NbMoS4 (Pm)
functional: r²SCAN+rVV10
formation energy from the elements: -1.09 eV atom⁻¹

KAl6O2N5 (P-4m2)
functional: HSE06 hybrid DFT
calculated band gap Eg: 4.90 eV

KAgNpBr6 (P-31c)
functional: r²SCAN+rVV10
mn* parallel to the (001) plane: 25 m0
electron effective mass along the c axis: 9.9 m0

Be2(BO3)F (10-110) surface (R-3c), terminated by a half layer of F over O, from the bulk band edges
functional: r2SCAN meta-GGA
surface ionization potential: 9.28 eV

BeS (P63mc)
functional: GW (G0W0 from r²SCAN)
calculated lowest direct bandgap: 6.07 eV
Z(VBM): 0.80
Z_CBM: 0.83

L10 IrMn (P4/mmm), +2.25% uniaxial strain along [001], other dimensions held
functional: SevenNet-l3i5 (machine-learned potential)
maximum phonon frequency at Γ (simulation cell): 178.8 cm^-1
energy relative to the unstrained structure: 6.054 meV per atom
uniaxial stress σ (positive in tension): 6.327 GPa

ScVO4 (C2/m)
functional: DFT-LDA
remark: doubtful: it includes the strain energy of another functional's geometry
formation energy from the elements: -3.17 eV atom⁻¹

ZnSn4Sb5 (R3m)
functional: r²SCAN+rVV10
Zn 3d electron count per atom (filled states): 10
centre of gravity of the occupied Zn 3d states with respect to the Fermi energy: -7.41 eV
Sn 5s electron count per atom (filled states): 1.6
centre of gravity of the occupied Sn 5s states with respect to the Fermi energy: -7.51 eV
Sn 5p electron count per atom (filled states): 2.4
centre of gravity of the occupied Sn 5p states with respect to the Fermi energy: -3.49 eV

Lu2In (10-10) surface (P63/mmc), terminated by LuIn over 2 Lu
functional: r2SCAN meta-GGA
work function φ: 3.61 eV

monoclinic HfO2, Ca–Ca defect pair (Ca_Hf–Ca_Hf)
functional: r2SCAN meta-GGA
remark: the host may rearrange around Ca_Hf–Ca_Hf(-2)
transition level (-2/-4) above Ev: 1.23 eV

NaPtUS3 (Cmcm)
functional: r2SCAN meta-GGA
dNN(Pt–S): 2.31 Å
dNN(U–S): 2.67 Å
dNN(Na–S): 3.04 Å

Ca3TbAlTi3O12 (Ibca)
functional: B3LYP
density: 4.12 g/cc
energy relative to the most stable decomposition products: 42 meV per atom

Fe2Pd2Pt (Immm)
functional: r2SCAN meta-GGA
R at λ = 450 nm: 62 %
R at λ = 550 nm: 61 %
R at λ = 633 nm: 57 %
R at λ = 650 nm: 57 %

F-43m SiC(110) on R-3m B6As(10-11)
functional: r²SCAN+rVV10 with HSE06 band edges
ΔEv (SiC relative to B6As): 0.09 eV
ΔEc (SiC relative to B6As): -1.08 eV

TlInZrCl6 (P-31c)
functional: r²SCAN+rVV10
mean atoms-in-molecules (AIM) charge on Tl: 0.80 e
mean atoms-in-molecules (AIM) charge on In: 0.86 e
mean atoms-in-molecules (AIM) charge on Zr: 2.44 e
mean atoms-in-molecules (AIM) charge on Cl: -0.68 e

Cu2CdGeTe3Se (Cm), holes
functional: HSE06 with spin–orbit coupling
Seebeck coefficient α for a doping density of 1e+18/cm³ at room temperature: 398 μV K⁻¹
Seebeck coefficient α for a doping density of 1e+19/cm³ at room temperature: 214 μV K⁻¹
Seebeck coefficient α for a doping density of 1e+20/cm³ at room temperature: 89 μV K⁻¹
Seebeck coefficient α for a doping density of 1e+21/cm³ at room temperature: 31 μV K⁻¹